[r²SCAN+rVV10] orthorhombic TbSeBr (Pmmn) (remark: 4f moments left out): total spin moment = 0.00 μB per formula unit
[DFT (PBEsol)] cubic LiMgCdIn (F-43m): total magnetic moment = 0.00 μB/formula unit
[r²SCAN+rVV10] tetragonal Mn4Fe2Pd2CoNi3 (I4mm) (remark: another spin order may be lower): total magnetic moment = 26.69 μB per formula unit
[HSE12] Fe2Ge (P63/mmc) (remark: another spin order may be lower): magnetic moment = 6.04 μB/formula unit
[DFT (r2SCAN)] K3PuV2O8 (P-3m1): total spin moment = 5.00 μB per formula unit
[DFT (r2SCAN)] LaCu2O4 (C2/c) (remark: the magnetic order is undecided): total spin moment = 0.00 μB per formula unit
[DFT (r2SCAN)] Hf5B2 (I4/mmm): net magnetic moment = 0.00 μB per formula unit
[DFT (r2SCAN)] RbScTa2O7 (I-4m2): total magnetic moment = 0.00 μB per formula unit
[r²SCAN+rVV10] trigonal In7As5Te3 (P3m1): net moment = 0.00 μB/formula unit
[DFT (r2SCAN)] Nb2CoSi2 (Immm) (remark: the magnetic order is undecided): magnetic moment = 0.41 μB per formula unit
[PBEsol+SOC] hexagonal ZrVAs2 (P63mc) (remark: not the ground state): total spin moment per formula unit = 1.48 μB
[r²SCAN+rVV10] Mg2CrO3(OH)2 (Pbcm): total spin moment = 0.00 μB/formula unit